1. Mg4RhIn3 (No. 123): r2SCAN bulk modulus B0 57 GPa
2. MgZnSnO4 (No. 91): r2SCAN bulk modulus B0 156 GPa
3. Ta2W9Mo (No. 164): EAM (force field) bulk modulus B0 284 GPa
4. Sr2ZnO2Cl2 (No. 139): BLYP bulk modulus B0 45 GPa
5. LaCo4B (No. 191): r2SCAN bulk modulus B0 138 GPa
6. C10H15CaNO9P2 (No. 2): r2SCAN+rVV10 bulk modulus B0 30 GPa
7. MnGaMoO6 (No. 102): r2SCAN+U bulk modulus B0 234 GPa
8. La3Mg2Au3Sn (Amm2): r2SCAN bulk modulus B0 67 GPa
9. Ti4MoSe4 (No. 87): r2SCAN bulk modulus B0 95 GPa
10. ZrPdAu2 (No. 59): r2SCAN bulk modulus B0 164 GPa
11. TiSi3C4 (No. 38): PET-OMat-S (machine-learned potential) bulk modulus B0 187 GPa
12. Nb4InB2P (P-6m2): r2SCAN bulk modulus B0 173 GPa